r2SCAN+U predicts that CaFe2TeF4 (space group R-3m) has a unit cell volume (hexagonal axes) of 363.4 Å³ and a number of formula units Z of 3.